DFT results

Task: estimate the r2SCAN+U+rVV10 result for CsMnRuCl6 in P312.
Answer: volume of the unit cell 270.7 Å³ and number of formula units Z 1

Task: estimate the hybrid DFT (HSE06) result for TiZrV2N4 in P3m1.
Answer: volume of the unit cell 90.24 Å³ and number of formula units Z 1